DFT results

compound; space group; method; result
scheelite-type F4SrZn; -; HISS; "conventional cell volume (24 atoms) 347.4 Å³; volume per atom 14.48 Å³"
Ti-Mn-Ag compound Ti8Mn3Ag; P4/mmm, no. 123; PBEsol; unit cell volume (Z = 1) 175.7 Å³
gold indium antimonide (Au4InSb); R3, no. 146; PBEsol; "unit cell volume (hexagonal axes, 18 atoms) 354.6 Å³; volume per atom 19.70 Å³"
Al2CS; P-4m2, no. 115; MS2; "unit cell volume 60.76 Å³; number of formula units Z 1"
tungsten molybdenum sulfide (WMoS6); P3m1, no. 156; PET-OMAD-S (machine-learned potential); "conventional cell volume 620.6 Å³; number of formula units Z 3"
AsCuSe; Pbcn, no. 60; r2SCAN; conventional cell volume (Z = 24) 1541 Å³
4H-Ge; P63/mmc, no. 194; PBE; "unit cell volume (8 atoms) 191.7 Å³; volume per atom 23.96 Å³"
CdGaPSe; R3m, no. 160; r2SCAN+SOC; "volume of the conventional unit cell (hexagonal axes) 287.7 Å³; number of formula units Z 3; volume per atom 23.98 Å³"
TiRh3; Pm-3m; optB88-vdW; "unit cell volume 56.82 Å³; number of atoms in the cell 4"
TiCrP8; C2; MACE-MPA-0 (machine-learned potential); unit cell volume (20 atoms) 314.9 Å³
Cs; Fm-3m, no. 225; LAK; "conventional cell volume 473.1 Å³; number of atoms in the cell 4"
Na-Hg compound NaHg2; P6/mmm, no. 191; PET-OMAD-S (machine-learned potential); cell volume (3 atoms) 69.76 Å³
La-Fe-Ni compound LaFeNi4; P-6m2, no. 187; PBEsol; "cell volume V 83.29 Å³; number of formula units Z 1"
niobium nickel silicide (NbNiSi); P4/nmm, no. 129; MACE-MPA-0 (machine-learned potential); unit cell volume (Z = 2) 82.50 Å³
Sc6SbSe5; C2/m; PET-OMat-S (machine-learned potential); "unit-cell volume (24 atoms) 513.8 Å³; volume per atom 21.41 Å³"
Ag2LiNbS3Se; Cm, no. 8; HSE06; "cell volume 460.5 Å³; number of formula units Z 2"
AlCd11PTe15Zn4; Cm, no. 8; HSE06; cell volume (Z = 2) 2094 Å³
lead palladium telluride (PbPdTe); P213, no. 198; r2SCAN; "unit cell volume 300.7 Å³; number of formula units Z 4"
calcium scandium antimonide (CaScSb); I4/mmm, no. 139; LDA; cell volume (12 atoms) 306.6 Å³
indium tin telluride (InSnTe); R-3m, no. 166; r2SCAN; unit cell volume (hexagonal axes, Z = 6) 670.5 Å³
BPTa2; P63/mmc, no. 194; revTPSS; "unit-cell volume 110.4 Å³; number of atoms in the cell 8"
Y-Pd-Al compound Y3Pd6Al2; Im-3m, no. 229; r2SCAN; "unit-cell volume (Z = 4) 838.2 Å³; volume per atom 19.05 Å³"
δ-Pd2Al3; P-3m1; r2SCAN; "cell volume V 79.50 Å³; number of formula units Z 1"
ClF3Ti; I41/a, no. 88; r2SCAN; "volume of the conventional unit cell 1408 Å³; number of formula units Z 16"